* La3SbSe2 (Immm): the Boltzmann equation for a metal (on r²SCAN's electron-phonon coupling, with PBEsol's spin-orbit correction) mean free path of electrons at 300 K in r2SCAN, with any correction for spin-orbit coupling 7.6 nm, phonon-limited resistivity at 300 K 23.73 μΩ cm, resistivity at 300 K of a square wire 8 nm wide in r2SCAN, with any correction for spin-orbit coupling 38.9 μΩ cm, Drude lifetime of the electrons at 300 K in r2SCAN, with any correction for spin-orbit coupling 11.1 fs, ratio of the highest to the lowest resistivity by direction in r2SCAN, with any correction for spin-orbit coupling 1.10, phonon-limited resistivity at 300 K along the best direction in r2SCAN, with any correction for spin-orbit coupling 22.77 μΩ cm
* In2ZrBr6 (P4/mnc): r²SCAN+rVV10 gap slope with pressure -169 meV/GPa, theoretical gap slope with log volume 3.40 eV, theoretical least direct gap slope with log volume 2.60 eV, hydrostatic bulk modulus 20.2 GPa
* CaAgP (P-62m), H_{i}, under the most favorable growth conditions for the defect: r²SCAN with HSE06 band edges formation energy with Fermi level in mid gap 1.76 eV
* Na2MnGeF6 (R3): r²SCAN+U shear modulus 14 GPa, Young's modulus 39 GPa